First-principles data

Q: What does r2SCAN+rVV10 give for tetragonal Sr-La-Bi compound SrLa$_{2}$Bi$_{9}$ (space group No. 123)?
A: The unscreened Drude plasma energy is 5.54 eV, the smallest principal Drude plasma energy ħω_p is 4.93 eV, the position of the lowest plasmon resonance is 13.34 eV, the localized surface plasmon resonance quality factor −ε$_{1}$/ε$_{2}$ at 633 nm is 0.79, the solar energy absorption of an opaque layer is 28 % and the VLT (10 nm film) is 21 %.

Q: What does HSE06 give for Ni3PtSe8 (space group R-3m)?
A: The theoretical band gap with SOC is 0.00 eV.

Task: estimate the vdW-DF2 result for rhombohedral titanium selenide Ti$_{3}$Se (space group No. 167).
Answer: volume 20.1 Å³/atom

Task: estimate the r2SCAN+rVV10 result for orthorhombic potassium bismuth hydride K$_{4}$BiH (space group No. 63).
Answer: average Bader charge of K 0.72 e, average Bader charge of Bi -2.08 e and average Bader charge of H -0.78 e

Q: What does r2SCAN with HSE06 band edges give for magnesium replacing indium in tetragonal Ba$_{2}$InO$_{3}$F (space group No. 129) (Δμ at the growth limit of lowest defect ΔH$_{f}$) (remark: further charges may be stable)?
A: The formation energy at the VBM for charge state -1 is 1.38 eV.

Task: estimate the r2SCAN result for V substituting for Pd (11-fold site) in Pd2Ge (space group P31m) (1 in 18).
Answer: a-axis length 6.655 Å, unit cell dimension c 3.560 Å, mean dopant–neighbour distance over the 11 closest atoms 2.850 Å and ΔV$_{atom}$/V$_{atom}$ 0.528 %

Task: estimate the r2SCAN result for monoclinic nickel platinum selenide Ni$_{4}$PtSe$_{8}$ (space group No. 12).
Answer: mean atoms-in-molecules (AIM) basin volume for Ni 10.5 Å³, mean atoms-in-molecules (AIM) basin volume for Pt 18.2 Å³ and mean atoms-in-molecules (AIM) basin volume for Se 22.8 Å³

Q: What does r2SCAN give for Ca2Ni5Zn12 (space group R-3m)?
A: The L* (CIELAB colour) is 81, the redness (a*) is 4, the CIELAB b* (+ yellow, − blue) is 3 and the CIELAB chroma C* is 5.